DFT results

Q: What does r2SCAN+rVV10 give for BiSb2Te4 in #166?
A: The lattice strain on going from bulk to free-standing monolayer is -1.1 %, the interlayer distance in the bulk crystal is 13.05 Å and the nearest atom-pair distance across the interlayer gap is 3.65 Å.